at 0 K, r2SCAN run on Cd2ZnSe2S (Cmc21, No. 36) finished: maximum rij^S = 3.04 pm/V, clamped n³r/ε in the optimal direction (ε parallel to the applied field) = 4.57 pm/V, largest product of refractive index cubed and clamped Pockels coefficient = 45.4 pm/V